Simulation summary

Q: What does PET-OMAD-S (machine-learned potential) give for Zn3TeS2 (space group Cmc21)?
A: The transverse acoustic velocity v_T in polycrystalline form is 2.472 km/s and the elastic Debye temperature θ_D is 294.2 K.

Q: What does DFT (PBEsol) give for Ni4Co (space group I4/m)?
A: The transverse acoustic velocity v_T in polycrystalline form is 3.503 km/s and the elastic Debye temperature θ_D is 533.2 K.

Task: estimate the DFT (PBEsol) result for Ga4S4TeSe (space group Imm2).
Answer: transverse acoustic velocity v_T in polycrystalline form 2.192 km/s and elastic Debye temperature θ_D 247.2 K

Q: What does DFT (PBEsol) give for Sn4Mn3PdY2 (space group P-4m2)?
A: The transverse acoustic velocity v_T in polycrystalline form is 1.514 km/s and the elastic Debye temperature θ_D is 185.1 K.